[r2SCAN with HSE06 band edges] ScB12/AlGaN2(000-1) contact (remark: this method failed its lab check): n-type Schottky barrier = 0.90 eV, p-type Schottky barrier = 3.28 eV
[r2SCAN with HSE06 band edges] Na/CdZnTe2(110) contact (remark: this method failed a lab check: a barrier's change between two contacts on one III–V crystal; this method failed a lab check: a barrier's change between two nitrides or other such compounds on Si or Ge): n-type Schottky barrier = 0.40 eV, p-type Schottky barrier = 1.07 eV
[r2SCAN+rVV10 with HSE06 band edges] 1L WSe2 in contact with VN(100) (remark: this method failed a lab check: a barrier's change between two contacts, against spectra): n-type Schottky barrier = 0.437 eV, p-type Schottky barrier = 1.31 eV
[r2SCAN+rVV10 with HSE06 band edges] film of Pnma Pd3B(010) on P3_121 GaPO4(10-10) (remark: this method failed a lab check: a barrier's change between two metals on one substrate): n-type Schottky barrier = 2.98 eV, p-type Schottky barrier = 3.73 eV
[r2SCAN with HSE06 band edges] YNi on GaP(110) (remark: this method failed its lab check): n-type Schottky barrier = 1.38 eV, p-type Schottky barrier = 0.86 eV
[r2SCAN with HSE06 band edges] RuO2 on Ge(110) (remark: this method failed its lab check): n-type Schottky barrier = 0.57 eV, p-type Schottky barrier = 0.08 eV
[r2SCAN+rVV10 with HSE06 band edges] film of Im-3m K(111) on P6_3mc ZnS(0001)A [4H polytype] (remark: this method failed a lab check: a barrier's change between two metals on one substrate): n-type Schottky barrier = 0.80 eV, p-type Schottky barrier = 2.64 eV
[r2SCAN+rVV10 with HSE06 band edges] film of Fm-3m Pd(100) on Cmcm InVO4(010), fit 2 (remark: this method failed a lab check: a barrier's change between two metals on one substrate): n-type Schottky barrier = 1.87 eV, p-type Schottky barrier = 2.78 eV
[r2SCAN+rVV10 with HSE06 band edges] film of Fm-3m Al(110) on Pbam PbZrO3(001) (remark: this method failed a lab check: a barrier's change between two metals on one substrate): n-type Schottky barrier = 0.17 eV, p-type Schottky barrier = 3.37 eV
[r2SCAN+rVV10 with HSE06 band edges] Pm-3m CoGa(110) on P4/nmm SrTiN2(001) (remark: this method failed a lab check: a barrier's change between two metals on one substrate): n-type Schottky barrier = 1.51 eV, p-type Schottky barrier = 0.407 eV
[r2SCAN+rVV10 with HSE06 band edges] film of Fm-3m Ag(110) on Cmc2_1 BaZnF4(010) (remark: this method failed a lab check: a barrier's change between two metals on one substrate): n-type Schottky barrier = 1.43 eV, p-type Schottky barrier = 5.74 eV
[r2SCAN with HSE06 band edges] Pd5In3/Si(001) contact (remark: this method failed its lab check): n-type Schottky barrier = 0.58 eV, p-type Schottky barrier = 0.54 eV